{"formula": "Cs₄BrCl₃", "sg": "Pm-3m, cubic", "xc": "r2SCAN+rVV10", "unit cell volume [Å³]": 344.2, "number of formula units Z": 1, "volume per atom [Å³]": 43.02}